Within r²SCAN+rVV10 with HSE06 band edges, a selenium self-interstitial in cubic ordered Cd₀.₇₅Zn₀.₂₅Se in P4̄3m, No. 215 (in the growth that favours it most) is found to have a formation energy (charge +3, Fermi level at VBM) of 1.99 eV, a formation energy (charge +2, Fermi level at VBM) of 1.39 eV, a formation energy (charge +1, Fermi level at VBM) of 1.19 eV, a formation energy (charge 0, Fermi level at VBM) of 1.54 eV, a formation energy (charge -1, Fermi level at VBM) of 3.82 eV and a formation energy (charge -2, Fermi level at VBM) of 5.46 eV.